Simulation summary

HgSO4 (Pmn21) by PBEsol → magnetic moment 0.00 μB/formula unit
hexagonal FeN2Re (P-6m2, no. 187) by r²SCAN → total magnetization 3.17 μB per formula unit
orthorhombic FeN5Nb3Zr (Imm2, no. 44) by WC (remark: another spin order may be lower) → net moment m per formula unit 2.49 μ_B
cubic La4N3 (Pm-3m, no. 221) by PBEsol → total spin moment per formula unit 0.00 μB
TaNbS (P4/nmm) by r²SCAN → magnetic moment per formula unit 0.00 μB
CsMgFeS3 (C2/m) by r2SCAN+rVV10 → net moment m per formula unit 0.00 μ_B
BaIr2Co (R3m) by HISS (remark: another spin order may be lower) → total magnetic moment per formula unit 3.28 μB
orthorhombic Fe6MnV5 (Cmmm, no. 65) by r²SCAN → magnetic moment 8.3 μB per formula unit
tetragonal Ge2Pd3RuSi2 (P4mm, no. 99) by PBEsol → magnetic moment per formula unit 0.48 μB
orthorhombic Co4LaY3 (Imm2, no. 44) by PBEsol (remark: another spin order may be lower) → net magnetic moment 2.14 μB per formula unit
triclinic F9V2 (P1, no. 1) by r²SCAN (remark: the magnetic order is undecided) → magnetic moment 1.00 μB per formula unit
chalcopyrite lithium indium ditelluride by r²SCAN → net magnetic moment 0.00 μB per formula unit